First-principles data

Q: What does HSE06 give for the complex formed by a zirconium atom occupying an aluminum lattice site and a zinc atom occupying an aluminum lattice site in aluminium nitride (remark: at or just beyond a band edge in HSE06)?
A: The transition level above valence band (-1/-2) is 5.90 eV and the transition level below conduction band (-1/-2) is -0.30 eV.

Task: estimate the HSE06+SOC result for hole-type charge carriers in Zn₂CaAs₂ (P-3m1).
Answer: highest power factor over relaxation time (300 K) 4.4 ×10¹⁰ W/(m K² s), highest power factor over relaxation time (600 K) 16 ×10¹⁰ W/(m K² s) and highest power factor over relaxation time (900 K) 33 ×10¹⁰ W/(m K² s)

Task: estimate the r²SCAN result for calcium subnitride (R-3m).
Answer: resistivity at 300 K (a) 6.7 μΩ cm and resistivity at 300 K (c) 140 μΩ cm

Q: What does r²SCAN give for AuPt₆W (P4/mmm)?
A: The interband ε2 (3 eV) is 18 and the interband ε2 (5 eV) is 6.8.

Task: estimate the r2SCAN+rVV10 result for the (100) surface of Cu2TeS2 (C2/m).
Answer: surface energy 0.25 J/m²

Q: What does r²SCAN give for Y₂W₂O₁₃Te₂ (P-1)?
A: The hole mass (at 21° from [1−10]) is 3.2 m_e, the hole mass (at 8° from [110]) is 4.3 m_e and the hole mass (at 16° from c) is 5.3 m_e.

Task: estimate the Stillinger-Weber (force field) result for Cd3Hg3Se5Te (P3m1).
Answer: bulk modulus 50 GPa

Q: What does r2SCAN shifted to the HSE06 gap give for NaLuS₂O₈ (P2₁/m)?
A: The onset of direct absorption at 1 per μm is 8.03 eV, the calculated onset above band gap is 0.21 eV, the onset of direct absorption at 10 per μm is 8.16 eV, the direct absorption at 589 nm is 0.00 per μm and the efficiency of an ideal solar cell 0.5 μm thick by direct absorption is 0.0 %.

Task: estimate the r2SCAN+rVV10 with HSE06 band edges result for a P6₃/mmc molybdenum diselenide (0001)/Ibam Ba₂ZnSb₂(011) stack.
Answer: valence offset (film less substrate) -0.98 eV and conduction offset (film less substrate) -0.19 eV

Task: estimate the r²SCAN result for Zn₃Ni₂Sc₂ (C2/m).
Answer: field gradient Vzz (Sc) 2.04 ×10²¹ V/m², field gradient's asymmetry (Sc) 0.09, quadrupole coupling size (Sc) 10.9 MHz, highest NQR line (Sc) 2.33 MHz, field gradient Vzz (Ni) 4.07 ×10²¹ V/m² and field gradient's asymmetry (Ni) 0.14

Q: What does HSE06+SOC give for electrons in the conduction band of calcium metagermanate (C2/c)?
A: The Seebeck coefficient at 600 K (doping 1e+18 per cm³) is -477 μV/K, the Seebeck coefficient at 600 K (doping 1e+19 per cm³) is -282 μV/K and the Seebeck coefficient at 600 K (doping 1e+20 per cm³) is -113 μV/K.

Q: What does r²SCAN give for barium tin tetrafluoride (Amm2) (cell parameters taken from BaGeF₄)?
A: The calculated smallest direct gap is 4.579 eV.